Crystal & Symmetry & Theory & Magnetic moment [Bohr magnetons per atom] \\
\hline
Li$_{2}$Al$_{3}$O$_{4}$N & R-3m & r2SCAN meta-GGA & 0.00 \\